DFT results

Formula  Space group  Case  Theory  Result
Ca3CoMnO6 (calcium cobalt manganese oxide)  R-3c  neutral antisite Co on the Mn sublattice, 44-atom supercell  DFT (r2SCAN)  total magnetic moment per cell 22 Bohr magnetons; largest atomic spin magnetic moment 2.743 Bohr magnetons
MgAs2  I4122  C on As's site  r²SCAN with HSE06 band edges  number of unpaired electrons in the +1 charge state 0.00; number of unpaired electrons in the 0 charge state 1; number of unpaired electrons in the -1 charge state 0.00
Bi2S6O21(001) slab  P-1  -  r²SCAN+rVV10  surface formation energy 0.2 J m⁻²
CsAg2AsO4  I-42m  -  r²SCAN shifted to the HSE06 gap  calculated excess of the optical onset over the energy gap 0.79 eV; absorption threshold for vertical transitions at α = 10 μm⁻¹ 4.99 eV; coefficient of direct absorption for 589 nm light 0.00 per μm; maximum theoretical PV efficiency for a 0.5-micrometer-thick absorber (direct absorption only) 2.2 %